Formula	Space group	Case	Theory	E<sub>f</sub> [eV per atom]
Mn<sub>0.8</sub>Ti<sub>2.2</sub>AlC	Pm-3m, No. 221	randomly substituted solid solution	DFT (r2SCAN)	-0.53
Ca<sub>5</sub>Pt<sub>2</sub>ICl	I4/mcm, No. 140	-	DFT (r2SCAN)	-1.26